Calculated properties

CrNi5Ir2 in #55 by r2SCAN meta-GGA -> V_zz(Cr) 4.28 ×10²¹ V/m², asymmetry parameter of the electric field gradient at Cr 0.31, absolute value of the nuclear quadrupole coupling constant of chromium 15.5 MHz, highest ν_NQR(Cr) 7.88 MHz